Simulation summary

Na3VO2(HIO6)·5H2O [P-1, no. 2] | r²SCAN + SOC | magnitude of the valence-band spin splitting 0.00 meV | linear spin-splitting coefficient for holes 0.00 eV Å | conduction-band spin splitting 0.00 meV | spin-splitting coefficient α for conduction electrons 0.00 eV Å
intermetallic Pd6In3HfGa2 [Cmmm, no. 65] | r²SCAN | formation energy -0.63 eV/atom
CsCl-type InRh [Pm-3m, no. 221], uniaxially strained by +0.5% along [111] | HSE06 | density of states within about 0.2 eV of the Fermi energy 0.343 states/eV per atom | average electron speed at the Fermi level 7.734 10⁵ m/s
PSc4SeTe2 [P2/m, no. 10] | r²SCAN | d_NN(Sc–P) 2.58 Å | d_NN(Sc–Se) 2.72 Å | d_NN(Sc–Te) 2.93 Å